We ran HSE06 on Te4O9 in R-3 and found that its calculated smallest direct band-gap energy Eg,dir is 3.80 eV.

When CaLaPd2 in P4/mmm, #123 is calculated with r²SCAN, the heat of formation is -0.74 eV per atom.

When Ca4TbO(BO3)3 in Cm, #8 is calculated with r²SCAN (remark: signs depend on the cell's orientation), the linear electrooptic coefficient r62 (ionic term) is -0.67 pm/V, the linear electrooptic coefficient r42 (ionic term) is -0.58 pm/V, the linear electrooptic coefficient r33 (ionic term) is 0.76 pm/V, the linear electrooptic coefficient r21 (ionic term) is -0.26 pm/V, the linear electrooptic coefficient r31 (ionic term) is 0.61 pm/V and the linear electrooptic coefficient r11 (ionic term) is 0.68 pm/V.

When Cs2NiPuO6 in C2/m, #12 is calculated with r2SCAN+U shifted to the HSE06 gap, the zero-frequency electronic refractive index is 2.08, the optical dielectric constant is 4.32, the index of refraction at 589 nm is 2.42, the Δn (long-wavelength limit) is 0.459, the 589 nm birefringence is 1.001 and the E_onset (direct absorption, α = 1/μm) is 2.21 eV.

When Ag2NiCrF7 weberite is calculated with r2SCAN+U, the μ0M is 0.081 T.

When NiIrAs2Se2(010) surface in Pc, #7 (slab: large) is calculated with RPBE, the hydrogen adsorption energy calculated with the RPBE functional is -0.13 eV, the sulfur adsorption energy calculated with the RPBE functional is 0.53 eV and the DFT-RPBE ΔΔE_ads(H − S) is -0.66 eV.

When the (B(C)–Mg(C)) defect complex in diamond (C) is calculated with HSE06, the total magnetisation (charge state +1) is 2 μB, the total magnetisation (charge state 0) is 1 μB, the total magnetisation (charge state -1) is 0 μB and the total magnetisation (charge state -2) is 1 μB.

When CsCl-type PuRu is calculated with r²SCAN, the ħω_p is 5.06 eV, the Fermi velocity vF (rms) is 3.59 ×10⁵ m/s, the ρ0λ product is 8.44 ×10⁻¹⁶ Ω m² and the current spin polarization is -24 %.

When KNaAgF6 in C2, #5 is calculated with r²SCAN, the electric field gradient (EFG) Vzz at potassium nuclei is -1.07 ×10²¹ V/m², the K quadrupolar asymmetry parameter ηQ is 0.61, the K quadrupolar coupling magnitude is 1.56 MHz, the highest ν_NQR(K) is 0.829 MHz, the electric field gradient (EFG) Vzz at sodium nuclei is 0.86 ×10²¹ V/m² and the Na quadrupolar asymmetry parameter ηQ is 0.30.

When CsFePaO5 in C2/c, #15 is calculated with r2SCAN+U, the average QTAIM atomic volume of Cs is 33.4 Å^3, the average QTAIM atomic volume of Fe is 9.8 Å^3, the average QTAIM atomic volume of Pa is 16.0 Å^3 and the average QTAIM atomic volume of O is 16.5 Å^3.

We ran GGA-PBEsol on NaLaVO4 in P4/nmm, #129 (-2.25% uniaxial strain along [001]) (remark: not the ground state) and found that its lowest zone-center optical phonon frequency (negative if imaginary) is 69.83 1/cm.

When SrMg2 in Fd-3m, #227 is calculated with r²SCAN (remark: metallic, and in good metals electrons carry most of the heat), the Pugh ratio (K/G) is 1.58, the vl is 4.55 km s⁻¹, the transverse wave speed cT is 2.67 km s⁻¹, the Debye velocity is 2.96 km s⁻¹, the Debye temperature TD is 279 K and the κL,min is 0.55 W/(m·K).

We ran PET-MAD-S 1.6 (machine-learned potential) on Li4Ag in I4/m and found that its heat of formation is -0.11 eV per atom.

When Ti3MoRu3Co in P4mm, #99 is calculated with LDA (remark: doubtful), the atomic volume is 13.5 Å3/atom.

We ran RPA@r2SCAN on NbPdSi in I4mm and found that its heat of formation is -0.40 eV per atom.

We ran DD-r2SCANH with spin-orbit coupling on Mg4Zn4TeSe5S2 in I-42m, #121 and found that its calculated band gap Eg is 3.17 eV.

When C9H13ClO4 in P21 is calculated with r2SCAN+rVV10, the heat of formation is -0.40 eV per atom.

When ErAl3(BO3)4 in R32, #155 is calculated with r²SCAN (remark: signs depend on the cell's orientation), the electronic EO coefficient r11^el is -0.70 pm/V and the electronic EO coefficient r41^el is 0.00 pm/V.

We ran r²SCAN on MgZrNi2 in P4/mmm and found that its calculated band gap Eg is 0.00 eV.

We ran r2SCAN+rVV10 on Cu2AuF8 in P-1 and found that its vibrational Helmholtz energy A_vib at 50 K is 51 meV per atom, its vibrational Helmholtz energy A_vib at 100 K is 48 meV per atom, its vibrational Helmholtz energy A_vib at 200 K is 35 meV per atom, its vibrational Helmholtz energy A_vib at 298 K is 13 meV per atom, its vibrational Helmholtz energy A_vib at 600 K is -93 meV per atom and its vibrational Helmholtz energy A_vib at 1000 K is -291 meV per atom.

We ran r2SCAN+SOC on La4Pt2Pd6Al7Ni in Amm2, #38 (middle pair) and found that its density of states N(E) averaged over approximately EF ± 0.4 eV is 0.672 states/eV per atom.

When Rb2CaCd2S4 in C2/m, #12 is calculated with r2SCAN+rVV10, the atomic volume is 26.9 Å3/atom.

We ran r2SCAN+rVV10 on K2Ag2SnTe4 in Fmm2, #42 and found that its electric field gradient (EFG) Vzz at tin nuclei is 0.75 ×10²¹ V/m² and its Sn quadrupolar asymmetry parameter ηQ is 0.72.

We ran r²SCAN on Zn(N3)2 in C2, #5 (remark: signs depend on the cell's orientation) and found that its linear electrooptic coefficient r22 (ionic term) is -1.33 pm/V, its linear electrooptic coefficient r43 (ionic term) is -1.10 pm/V, its linear electrooptic coefficient r52 (ionic term) is -0.97 pm/V, its linear electrooptic coefficient r12 (ionic term) is -0.03 pm/V, its linear electrooptic coefficient r63 (ionic term) is -0.67 pm/V and its linear electrooptic coefficient r41 (ionic term) is -0.60 pm/V.

We ran r²SCAN on Na3Bi2InS6 in C2/m, #12 and found that its closest In–S contact distance is 2.66 angstrom, its closest Bi–S contact distance is 2.82 angstrom and its closest Na–S contact distance is 2.87 angstrom.

When Ba2CuMoO6 in I4/mmm, #139 is calculated with r2SCAN+U, the atomic volume is 13.4 Å3/atom.

When C11H11ClN2O2S in P-1, #2 is calculated with r²SCAN, the r2SCAN band gap without spin-orbit coupling is 3.17 eV.

When Ca2MnTaO6 in P-1, #2 is calculated with r2SCAN+U, the heat of formation is -3.07 eV per atom.

We ran r2SCAN+rVV10 shifted to the HSE06 gap on RbCrP2Se3S4 in C2, #5 and found that its zero-frequency electronic refractive index is 2.38, its optical dielectric constant is 5.68, its index of refraction at 589 nm is 2.57, its Δn (long-wavelength limit) is 0.226, its 589 nm birefringence is 0.322 and its Abbe coefficient is 8.1.

When LiCdNbO4 in Cmcm, #63 is calculated with r2SCAN + SOC, the spin splitting ΔEVB is 0.00 meV, the spin-splitting parameter α of the valence band is 0.00 eV Å, the conduction-band spin splitting is 0.00 meV and the conduction-band spin-splitting constant α is 0.00 eV Å.

We ran WC on NiAs-type TiS (-2.4% uniaxial strain along [1-100]) and found that its density of states N(E) averaged over approximately EF ± 0.2 eV is 0.572 states/eV per atom and its ⟨vF⟩ is 2.698 10⁵ m/s.

We ran HISS on HfNbCS in P-6m2, #187 and found that its calculated band gap Eg is 0.00 eV.